DFT results

1. MgTe (space group Fm-3m): LAK cell volume 216.7 Å³, number of formula units Z 4
2. Ag6MgF8 (space group R-3): r²SCAN cell volume (hexagonal axes, Z = 3) 609.3 Å³
3. InNaSTe (space group I2_12_12_1): GGA-PBEsol cell volume 488.5 Å³, number of formula units Z 4, volume per atom 30.53 Å³
4. PbIn2BaO6 (space group R-3): HSE cell volume (hexagonal axes) 521.3 Å³, number of formula units Z 3
5. LaAu2ZnGa (space group I-4m2): optB86b-vdW cell volume 209.7 Å³, number of formula units Z 2
6. Hg2Ba2NaCsTe2Se2F2 (space group C2/m): r²SCAN cell volume 1499 Å³, number of formula units Z 4
7. Li3Ag2O4 (space group C2/m): MACE-MPA-0 (machine-learned potential) cell volume 206.1 Å³, number of formula units Z 2
8. Ni4Y2GeSb3 (space group P-4m2): r²SCAN cell volume (10 atoms) 182.4 Å³
9. Cu3Zn (space group Pm-3m): r²SCAN cell volume 47.60 Å³, number of formula units Z 1
10. CaSO (space group Imm2): GAM cell volume (6 atoms) 113.6 Å³
11. CuFe3Cr2S8 (space group Imm2): r²SCAN cell volume 486.4 Å³, number of atoms in the cell 28
12. VTiSi2 (space group Immm): MACE-MPA-0 (machine-learned potential) cell volume 109.5 Å³, number of formula units Z 2, volume per atom 13.69 Å³
13. Ag2CuSr3 (space group Pnma): r²SCAN cell volume 742.6 Å³, number of atoms in the cell 24
14. InPt4Y2Si3 (space group P-4m2): r²SCAN cell volume 181.7 Å³, number of atoms in the cell 10
15. CuUGe (space group P-6m2): LDA cell volume 53.27 Å³, number of formula units Z 1, volume per atom 17.76 Å³
16. VAgK2S4 (space group Fddd): r²SCAN cell volume 1680 Å³, number of formula units Z 8
17. Ti3Si (space group Pmmn): GGA-PBEsol cell volume 120.8 Å³, number of formula units Z 2, volume per atom 15.11 Å³
18. BeZnSeTe (space group P3m1): GGA-PBE cell volume (Z = 1) 92.49 Å³
19. Sn3CdZn2O6 (space group P3m1): GGA-PBEsol cell volume (Z = 1) 186.8 Å³
20. ordered Mg0.5Cd0.5Ag (space group P4/mmm): LDA cell volume (4 atoms) 68.47 Å³
21. CoIr2S5 (space group P21/m): HSE06+D3 cell volume (Z = 2) 274.9 Å³
22. ZnCo2Nb (space group Fm-3m): LDA (remark: doubtful) cell volume 193.4 Å³, number of atoms in the cell 16
23. Ti3S2Se3Te (space group P3m1): LDA cell volume (9 atoms) 180.9 Å³, volume per atom 20.10 Å³
24. Ni (space group Im-3m): GGA-PBE cell volume (2 atoms) 21.93 Å³
25. Nb2TaMoC2 (space group P3m1): r²SCAN cell volume 81.63 Å³, number of formula units Z 1, volume per atom 13.60 Å³
26. Nb2Ti (space group Cmmm): PET-MAD-S 1.6 (machine-learned potential) cell volume (12 atoms) 213.7 Å³
27. AgMgBa (space group I4/mmm): WC cell volume 361.8 Å³, number of formula units Z 4
28. NaI3 (space group I4/mmm): PBE+D3(BJ) cell volume 299.6 Å³, number of formula units Z 2
29. In2Ga2AsBi3 (space group Pmm2): r²SCAN cell volume (8 atoms) 261.0 Å³
30. WInCsO4BrCl (space group P-1): HSE cell volume 440.3 Å³, number of atoms in the cell 18
31. Sn2La2O7 pyrochlore: r²SCAN cell volume (Z = 8) 1236 Å³, volume per atom 14.04 Å³
32. Pt4Ti3 (space group I4/mmm): HSE cell volume 221.1 Å³, number of atoms in the cell 14, volume per atom 15.80 Å³